Computed values

r2SCAN predicts that orthorhombic PdSi has a volume of the unit cell of 118.2 Å³ and a number of atoms in the cell of 8. rev-vdW-DF2 predicts that PdN6H12O4 [C2/m, #12] (remark: doubtful: two programs disagree under rev-vdW-DF2) has a cell volume (Z = 2) of 400.4 Å³. PET-OMat-S+D3(BJ) (machine-learned potential) gives Ga2AsSb [P3m1] a volume of the conventional unit cell of 103.6 Å³, a number of formula units Z of 1 and a volume per atom of 25.90 Å³. PBEsol predicts that LaYSbO2 [I4mm, #107] has a cell volume (Z = 2) of 206.0 Å³. RPBE gives LaAu3GeAl [P2/m, #10] a unit-cell volume of 128.0 Å³ and a number of formula units Z of 1. PET-OMAD-S (machine-learned potential) predicts that TiNiGeSi [Pmn21] has a cell volume V (Z = 2) of 106.6 Å³. PBE predicts that alpha-Sn [Fd-3m, #227] has a volume of the unit cell (8 atoms) of 294.8 Å³. r2SCAN+U predicts that LiMnGaF7 [Cc, #9] has a volume of the conventional unit cell (Z = 4) of 438.0 Å³. r2SCAN gives Al5As3Sb2 [Imm2, #44] a volume of the unit cell of 507.3 Å³ and a number of formula units Z of 2. HSE06 predicts that ZnMoO4 [P2/c, #13] has a volume of the unit cell (12 atoms) of 131.9 Å³. PBE gives Ba2FeTaO6 [Fm-3m] a unit-cell volume of 548.0 Å³ and a number of atoms in the cell of 40. GAM predicts that Pt3AgZn2 [P4/mmm, #123] has a volume of the conventional unit cell of 93.73 Å³ and a number of formula units Z of 1. r2SCAN gives Y4Au3Ge [Pmm2, #25] a volume of the unit cell of 190.5 Å³, a number of formula units Z of 1 and a volume per atom of 23.81 Å³. r2SCAN+rVV10 predicts that C12H15NOS [P-1, #2] has a unit cell volume (Z = 2) of 528.6 Å³. PBEsol gives Li2CuSi2 [I41/amd] a cell volume V of 270.8 Å³, a number of atoms in the cell of 20 and a volume per atom of 13.54 Å³. PBEsol predicts that Co3TlInO8 [Cm, #8] has a unit cell volume (Z = 2) of 277.5 Å³.